Formula, Space group, Method, Conventional cell volume [Å³], Number of atoms in the cell, Volume per atom [Å³]
GdCrReB6, Imm2, r2SCAN, 173.5, 18, 9.640